Ag2CuAsSe4 (space group Aem2)
functional: PBEsol
V/N: 23.6 A^3/atom

C15H14Cl2 (space group P-1)
functional: r2SCAN+rVV10
V/N: 10.1 A^3/atom

ScRhGaAl4 (space group P4/mmm)
functional: HSE06
density of electronic states g(E) within roughly 0.4 eV on either side of the Fermi level: 0.230 states/eV per atom

4H-SiC (space group P63mc), pair made of a C vacancy and Si-site As (V_C–As_Si)
functional: HSE06
remark: shallow levels aren't counted
highest charge state in which the defect is stable: 3 e
lowest stable q: -1 e

MnGaGe (space group P4/nmm), double counting: fixed, bands: r2scan, kelvin: 300
functional: r2SCAN+DMFT at 300 K with a fixed double counting
magnetic-ion PDOS normalized to the total DOS at the poorer DMFT gap edge (0 when the gap is absent or determined by a wide band): 0.00 %

(110) Ru2TiSi surface (space group Fm-3m)
functional: r2SCAN
remark: on (110), with the saddle 0.53 eV below the gas
kinetic barrier to dissociative adsorption of H2O gas with the r2SCAN meta-GGA: 0.00 eV

Sr2LaCu2GaO7 (space group Ima2), (310) surface, ending in Cu over Cu and Sr
functional: r2SCAN
vacuum work function: 4.24 eV

InPuBr4 (space group C2/c)
functional: r2SCAN+U
enthalpy of formation: -1.56 eV/atom

Cu2InAl3 (space group P-4m2)
functional: r2SCAN
magnitude of CQ(In): 15.0 MHz
maximum indium nuclear quadrupole resonance (NQR) frequency: 2.50 MHz

Y2Ir5InGa2 (space group P4/mbm)
functional: r2SCAN
spectral width of the hyperbolic regime: 0.00 eV
average imaginary part of the interband relative permittivity (800–2500 nm): 38

CeSe2Cl2 (space group C2/m)
functional: r2SCAN+rVV10
E_above_hull: 97 meV/atom
cohesive energy of the solid: 4.23 eV/atom
density: 4.34 g/cm3

TlCeCoF6 (space group P-31c)
functional: HSE06
largest sphere-integrated Co moment magnitude: 2.66 μB
largest sphere-integrated Ce moment magnitude: 0.94 μB